{"formula": "SnGeO4", "sg": "Cmmm, orthorhombic", "xc": "PBE", "cell volume V (12 atoms) [Å³]": 135.8, "volume per atom [Å³]": 11.32}
{"formula": "Cs2ZrWN4", "sg": "I-4, tetragonal", "xc": "r2SCAN", "cell volume V (Z = 2) [Å³]": 345.6}
{"formula": "ScZrP", "sg": "Pnma, orthorhombic", "xc": "r2SCAN", "cell volume V [Å³]": 219.1, "number of atoms in the cell": 12}
{"formula": "BaSrLaNbO6", "sg": "Cm, monoclinic", "xc": "PBEsol", "cell volume V (20 atoms) [Å³]": 307.0, "volume per atom [Å³]": 15.35}
{"formula": "YGaO3", "sg": "R-3c, rhombohedral", "xc": "PW91", "cell volume V (hexagonal axes) [Å³]": 342.8, "number of atoms in the cell": 30, "volume per atom [Å³]": 11.43}
{"formula": "Zr3Mo3Ge2Si", "sg": "P-62m, hexagonal", "xc": "HSE06", "cell volume V [Å³]": 153.2, "number of atoms in the cell": 9, "volume per atom [Å³]": 17.02}
{"formula": "Sr2CeOsO6", "sg": "P2_1/c, monoclinic", "xc": "r2SCAN", "cell volume V [Å³]": 284.0, "number of atoms in the cell": 20, "volume per atom [Å³]": 14.20}
{"formula": "HfZrSi2", "sg": "P21/m", "xc": "PBE", "cell volume V (8 atoms) [Å³]": 139.7}
{"formula": "InBPSb", "sg": "R3m", "xc": "PBE", "cell volume V (hexagonal axes) [Å³]": 268.1, "number of atoms in the cell": 12}
{"formula": "NaTbO2", "sg": "I4_1/amd, tetragonal", "xc": "HISS", "cell volume V [Å³]": 221.4, "number of atoms in the cell": 16}
{"formula": "zinc-blende cadmium telluride", "sg": "F-43m, cubic", "xc": "PBE", "cell volume V [Å³]": 287.3, "number of atoms in the cell": 8}
{"formula": "Ga5P2As2Sb", "sg": "C2", "xc": "MACE-MPA-0+D3(BJ) (machine-learned potential)", "cell volume V [Å³]": 454.0, "number of formula units Z": 2}
{"formula": "SrPtAl", "sg": "P-62m", "xc": "vdW-DF3-opt1", "cell volume V (9 atoms) [Å³]": 192.1}
{"formula": "Ta2Re4Mo", "sg": "C2/m, monoclinic", "xc": "optB86b-vdW", "cell volume V (Z = 2) [Å³]": 220.1}
{"formula": "GaAlN2", "sg": "Pna2_1, orthorhombic", "xc": "r2SCAN", "cell volume V (16 atoms) [Å³]": 174.2}
{"formula": "Sc2NS", "sg": "P6_3/mmc, hexagonal", "xc": "r2SCAN", "cell volume V (Z = 2) [Å³]": 114.8}
{"formula": "LuScC3N6", "sg": "R3", "xc": "PBEsol", "cell volume V (hexagonal axes) [Å³]": 469.2, "number of formula units Z": 3}
{"formula": "CdMnTa2O7", "sg": "Ima2, orthorhombic", "xc": "PBE+U", "cell volume V (Z = 4) [Å³]": 573.3}
{"formula": "HfZrTi4N6", "sg": "C2/m, monoclinic", "xc": "PET-OMat-S (machine-learned potential)", "cell volume V [Å³]": 251.5, "number of atoms in the cell": 24, "volume per atom [Å³]": 10.48}
{"formula": "Sn2Si", "sg": "Imm2, orthorhombic", "xc": "PBE", "cell volume V (12 atoms) [Å³]": 366.9, "volume per atom [Å³]": 30.57}
{"formula": "Ni6Ir", "sg": "I4/mmm", "xc": "r2SCAN", "cell volume V (Z = 2) [Å³]": 157.2}
{"formula": "Ag6SeO6", "sg": "R-3, rhombohedral", "xc": "PBEsol", "cell volume V (hexagonal axes, Z = 3) [Å³]": 522.5, "volume per atom [Å³]": 13.40}
{"formula": "Ba2ZnTeF4", "sg": "Pm", "xc": "r2SCAN", "cell volume V (Z = 1) [Å³]": 167.4, "volume per atom [Å³]": 20.93}
{"formula": "Ba2Sr4Er3Nb3O18", "sg": "C2/m, monoclinic", "xc": "r2SCAN+rVV10", "cell volume V (Z = 2) [Å³]": 850.2, "volume per atom [Å³]": 14.17}
{"formula": "RuNb3O10", "sg": "I4/mmm", "xc": "r2SCAN", "cell volume V [Å³]": 1544, "number of formula units Z": 8}
{"formula": "CsYCdSe3", "sg": "Cmcm, orthorhombic", "xc": "revPBE", "cell volume V [Å³]": 830.2, "number of formula units Z": 4, "volume per atom [Å³]": 34.59}
{"formula": "Ca2YS3", "sg": "P-3m1, trigonal", "xc": "AM05", "cell volume V (6 atoms) [Å³]": 130.1, "volume per atom [Å³]": 21.69}
{"formula": "Na2ClBr", "sg": "P4/mmm, tetragonal", "xc": "HSE06", "cell volume V [Å³]": 98.88, "number of formula units Z": 1, "volume per atom [Å³]": 24.72}
{"formula": "YNi4SnAl2", "sg": "R-3m", "xc": "MACE-MPA-0 (machine-learned potential)", "cell volume V (hexagonal axes) [Å³]": 380.1, "number of formula units Z": 3}
{"formula": "LiThNTe", "sg": "R-3m", "xc": "optB88-vdW", "cell volume V (hexagonal axes, Z = 6) [Å³]": 517.6}
{"formula": "zinc-blende gallium phosphide", "sg": "F-43m, cubic", "xc": "PBE", "cell volume V [Å³]": 166.9, "number of atoms in the cell": 8, "volume per atom [Å³]": 20.86}
{"formula": "Ca3PCl3", "sg": "Pm-3m", "xc": "PBE+D3", "cell volume V [Å³]": 181.2, "number of formula units Z": 1, "volume per atom [Å³]": 25.88}